Calculations on C2H3BF4LiN [P21/c] with r2SCAN+rVV10 yield a hole effective mass along b of 13 m_0, a hole band mass in a direction inclined at 7° to [100] of 16 m_0 and a m* of holes at 7° from the normal to (001) of 29 m_0.

Calculations on Pt2SeS [P-4m2] with DFT (r2SCAN) yield a hole effective mass m_h* in the (001) plane of 0.73 m_0 and a hole effective mass along the c axis of 1.5 m_0.